Computed values

| Compound | Symmetry | Case | Method | Electronic specific heat coefficient C_el/T [mJ/(mol K²)] | experimental value |
|---|---|---|---|---|---|
| orthorhombic FeB (iron monoboride) | Cmcm, no. 63 | ε_biax = +2.4% in the (001) plane, all other strains zero | PBEsol+DMFT | 30.78 | unstrained FeB (Pnma): Sommerfeld coefficient 10.33 mJ/(mol K²) |
| rhombohedral BaPdAg2Ga4 | R-3m, no. 166 | (10-10) facet, 3.8-Å-thick slab | PBEsol+DMFT | 8.488 | - |